First-principles data

At the r2SCAN level, K3Zr(SO4)F5·H2O (P21/c) shows a quadrupole coupling size (S) of 4.69 MHz and a highest NQR line (S) of 2.61 MHz.
At the r2SCAN level, MgZn2As2 (P-3m1) shows a quadrupole coupling size (Zn) of 1.69 MHz, a highest NQR line (Zn) of 0.508 MHz, a field gradient Vzz (As) of 2.15 ×10²¹ V/m², a field gradient's asymmetry (As) of 0.00, a quadrupole coupling size (As) of 16.1 MHz and a highest NQR line (As) of 8.07 MHz.
At the r2SCAN+U+rVV10 level, Ni2CoCl6 (C2/m) shows a quadrupole coupling size (Co) of 94.9 MHz and a highest NQR line (Co) of 20.2 MHz.
At the r2SCAN level, Li3EuMnN3 (R-3) shows a quadrupole coupling size (Eu) of 200 MHz, a highest NQR line (Eu) of 59.9 MHz, a field gradient Vzz (Mn) of 2.44 ×10²¹ V/m², a field gradient's asymmetry (Mn) of 0.00, a quadrupole coupling size (Mn) of 19.4 MHz and a highest NQR line (Mn) of 5.83 MHz.
According to r2SCAN, TiV2C2 (Immm) has a quadrupole coupling size (V) of 8.07 MHz, a highest NQR line (V) of 1.69 MHz, a field gradient Vzz (C) of -0.49 ×10²¹ V/m² and a field gradient's asymmetry (C) of 0.14.
At the r2SCAN+rVV10 level, Ga2PaBr6 (R-3) shows a quadrupole coupling size (Br) of 30.8 MHz and a highest NQR line (Br) of 17.1 MHz.
According to r2SCAN, MgCu3Ga3 (R-3) has a quadrupole coupling size (Cu) of 14.4 MHz, a highest NQR line (Cu) of 7.41 MHz, a field gradient Vzz (Ga) of -9.12 ×10²¹ V/m², a field gradient's asymmetry (Ga) of 0.53, a quadrupole coupling size (Ga) of 37.7 MHz and a highest NQR line (Ga) of 19.7 MHz.
According to r2SCAN, HfNbO4 (P2_1/c) has a quadrupole coupling size (Nb) of 42.6 MHz and a highest NQR line (Nb) of 7.01 MHz.
At the r2SCAN level, LaMgAu2Zn (I-4m2) shows a quadrupole coupling size (Mg) of 4.59 MHz, a highest NQR line (Mg) of 1.38 MHz, a field gradient Vzz (Zn) of -2.73 ×10²¹ V/m², a field gradient's asymmetry (Zn) of 0.00, a quadrupole coupling size (Zn) of 8.05 MHz and a highest NQR line (Zn) of 2.42 MHz.
At the r2SCAN+rVV10 level, BaCeCuTeSe2 (Cmcm) shows a quadrupole coupling size (Cu) of 6.65 MHz, a highest NQR line (Cu) of 3.65 MHz, a field gradient Vzz (Te) of -13.4 ×10²¹ V/m², a field gradient's asymmetry (Te) of 0.61, a field gradient Vzz (Se) of 11.1 ×10²¹ V/m² and a field gradient's asymmetry (Se) of 0.07.
At the r2SCAN level, ScCo2Ga3 (Cmcm) shows a quadrupole coupling size (Co) of 23.5 MHz and a highest NQR line (Co) of 4.92 MHz.
According to r2SCAN+rVV10, Na2CaZrSe4 (P2/m) has a quadrupole coupling size (Zr) of 26.3 MHz and a highest NQR line (Zr) of 7.89 MHz.
According to r2SCAN, GdCu2 (Imma) has a quadrupole coupling size (Cu) of 18.9 MHz and a highest NQR line (Cu) of 9.46 MHz.
At the r2SCAN level, SrMg2RhGa (P4/mmm) shows a quadrupole coupling size (Mg) of 17.9 MHz, a highest NQR line (Mg) of 5.29 MHz, a field gradient Vzz (Rh) of -5.06 ×10²¹ V/m², a field gradient's asymmetry (Rh) of 0.00, a field gradient Vzz (Ga) of -18.0 ×10²¹ V/m² and a field gradient's asymmetry (Ga) of 0.00.
At the r2SCAN+rVV10 level, MgGaBi (Pnma) shows a quadrupole coupling size (Ga) of 20.9 MHz, a highest NQR line (Ga) of 10.5 MHz, a field gradient Vzz (Bi) of -13.5 ×10²¹ V/m², a field gradient's asymmetry (Bi) of 0.77, a quadrupole coupling size (Bi) of 138 MHz and a highest NQR line (Bi) of 21.8 MHz.
At the r2SCAN level, NbVRh2 (P4/mmm) shows a quadrupole coupling size (V) of 2.24 MHz, a highest NQR line (V) of 0.478 MHz, a field gradient Vzz (Rh) of 2.64 ×10²¹ V/m² and a field gradient's asymmetry (Rh) of 0.07.